Computed values

## V$_{2}$C (P$\bar{3}$m1)
r2SCAN meta-GGA results
unit-cell volume: 32.27 Å³
number of atoms in the cell: 3

## TaMo$_{2}$SeS$_{5}$ (Cm)
rev-vdW-DF2 results
unit-cell volume: 334.3 Å³
number of formula units Z: 2
volume per atom: 18.57 Å³